We ran PET-OMat-S (machine-learned potential) on HfRhIn5 (P4/mmm) and found that its volume of the unit cell is 155.1 Å³, its number of formula units Z is 1 and its volume per atom is 22.16 Å³.